DFT results

crystal	space group	theory	remark	result
Mg3CdTe4	P-4m2, #115	HSE	-	total magnetic moment 0.00 μB per formula unit
Hf4VRu	P4/mmm, #123	r²SCAN	not the ground state	net magnetic moment 3.63 μB/formula unit
Sr2Ge2SeS3	Cc, #9	r²SCAN	-	total spin moment 0.00 μB/formula unit
MoSn2S6	C2/m	HSE03	another spin order may be lower	net magnetic moment 2.00 μB/formula unit
AgO2	P42/mnm, #136	r²SCAN	-	total spin moment 0.00 μB per formula unit
BaPtMnGa	Cm	HSE	another spin order may be lower	net moment 4.05 μB per formula unit
In24RuSi11S36	P1, #1	r2SCAN+rVV10	-	total magnetic moment per formula unit 0.00 μB
C28H30N4NiO8	P-1	r2SCAN+rVV10	-	total spin moment 2.00 μB/formula unit
FePtSi	P63/mmc	rev-vdW-DF2	another spin order may be lower	magnetic moment 2.37 μB/formula unit
Sc3Ge2	P63/mmc	r²SCAN	-	net magnetic moment 0.00 μB per formula unit
CoSnO3	R-3	PBE+rVV10L	other calculations of this phase find no net moment	magnetic moment 3.00 μB per formula unit
AcTc4Si2	Cmmm	r²SCAN	-	magnetic moment per formula unit 0.00 μB
ZrTaN3	P6/mmm, #191	r²SCAN	-	total magnetic moment 0.00 μB per formula unit
Tl3TaSe4	I-43m, #217	GGA-PBEsol	-	net magnetic moment per formula unit 0.00 μB
ScBeAlC2	P3m1	r²SCAN	-	magnetic moment 0.00 μB per formula unit
LaZn2	P6/mmm, #191	r²SCAN	-	magnetic moment per formula unit 0.41 μB
UHfN2	R-3m	r²SCAN	-	net magnetic moment 2.1 μB per formula unit
K2TlMoCl8	P2/m, #10	r2SCAN+U+rVV10	-	total magnetic moment per formula unit 0.00 μB
KAg4AsO4	F-43m, #216	r²SCAN	-	net magnetic moment per formula unit 0.00 μB
Co4Ag3	R-3m, #166	BEEF-vdW	another spin order may be lower	net magnetic moment 6.76 μB/formula unit
ScBr3	P63/mcm	r2SCAN+rVV10	-	magnetic moment 0.00 μB per formula unit
BaSr2O3	Immm, #71	r²SCAN	-	magnetic moment 0.00 μB per formula unit
MgBeSc2O5	P2/m, #10	GGA-PBE	-	magnetic moment per formula unit 0.00 μB
Ag2B4O7	I41cd, #110	HSE	-	magnetic moment 0.00 μB per formula unit